First-principles data

| formula | symmetry | method | remark | magnetic moment [μB per formula unit] |
|---|---|---|---|---|
| Fe4CoRh3 | P4/mmm | r²SCAN | - | 17.97 |
| L11 AgSbTe2 | - | GGA-PBEsol | - | 0.00 |
| AgNi | #123 | GGA-PBEsol | - | 0.29 |
| SmNbO4 | C2/c | PBEsol+SOC | other calculations of this phase find no net moment | 4.96 |
| Ag8RhV7F48 | #148 | r2SCANh | the magnetic order is undecided | 2.00 |
| CaCu2Te2 | P-3m1 | r²SCAN | - | 0.00 |
| Co5Ni | #123 | r²SCAN | - | 10.05 |
| Gd5Si3 | #193 | GGA-PBE | - | 37.4 |
| La4RuGa | #15 | r²SCAN | - | 1.07 |